Simulation summary

Crystal; Symmetry; Method; Magnetic anisotropy constant [MJ/m³]; Magnetic anisotropy energy [meV per magnetic atom]
monoclinic K2Mn3S4; P2/c; r2SCAN with spin–orbit coupling; 0.15; 0.067